First-principles data

Mn5O8 (space group C2/m) by r2SCAN+U => highest Γ-point phonon frequency without LO–TO splitting 694 cm-1